Calculations on V4CSe5 (C2/m) with r²SCAN yield an elastic stiffness constant C44 of 43.9 GPa, an elastic stiffness constant C55 of 27.2 GPa, an elastic stiffness constant C66 of 32.7 GPa, an elastic stiffness constant C15 of -6.0 GPa, an elastic stiffness constant C25 of -7.6 GPa and an elastic stiffness constant C35 of -15.7 GPa.
With r²SCAN, we obtain for NbSi5C4Ge2 (P3m1) a frequency of the lowest Γ-point optical mode (negative values denote imaginary frequencies) of 27.85 cm^-1.
With r²SCAN, we obtain for TaAu3 (Pmmn) (at the lattice parameters of ZrAu3) a θ_D from the mean sound velocity of 206.6 K.
Calculations on F on Se's site in AgCuAl2Se4 (I-42m) (in the growth that favours it most) with r2SCAN with HSE06 band edges yield an energy of formation for net charge +1 with the electron chemical potential at the VBM of 1.17 eV, an energy of formation for net charge 0 with the electron chemical potential at the VBM of 2.68 eV and an energy of formation for net charge -1 with the electron chemical potential at the VBM of 3.32 eV.
Calculations on TaNb2Se2S4 (P3m1) with r2SCAN+rVV10 yield a Ta 5d electron count per atom (filled states) of 3.9, a Nb 4d electron count per atom (filled states) of 4.0, a Se 4p electron count per atom (filled states) of 4.3, a band center ε_4p − E_F of occupied Se states of -3.08 eV, a S 3p electron count per atom (filled states) of 4.4 and a band center ε_3p − E_F of occupied S states of -3.18 eV.
Calculations on Ag8Zn4Bi (I4/mmm) with r²SCAN yield a width of the hyperbolic region of 0.00 eV and an average interband ε₂ between 800 and 2500 nm of 47.
With r²SCAN, we obtain for Sc3As2S (P-3m1) an E_form of -1.8 eV/atom.
Calculations on C2H9AsN4O4S (P-1) with r2SCAN+rVV10 yield an unsigned quadrupole coupling constant (QCC) of S of 35.8 MHz and a highest S NQR frequency of 18.9 MHz.
With PBEsol, we obtain for a neutral V_Ge center (site 3 of 12) in Sn3Ge12Si (Pm) (pure-element reservoirs, 32-atom supercell) a formation energy E_f of 1.4 eV.
With r²SCAN, we obtain for the Y3GaN2(10-10) surface (P63/mmc) (remark: on (10−10), nearest to Y) a r2SCAN transition-state energy for H2 dissociation of 0.00 eV.
Calculations on Nd2AuP2O (C2/m) with r²SCAN yield a volume-normalized absorption cross section of a small nanosphere in water (400–700 nm) of 8.9 μm²/μm³ and a volume-normalized absorption cross section of a small nanosphere in water (700–1350 nm) of 2.7 μm²/μm³.
With r²SCAN, we obtain for Sr2Pd(OH)8 (P21/c) an EFG tensor eigenvalue V_zz for Sr of -6.27 ×10²¹ V/m², a η of the EFG at Sr of 0.73, an unsigned quadrupole coupling constant (QCC) of Sr of 46.2 MHz and a highest Sr NQR frequency of 7.36 MHz.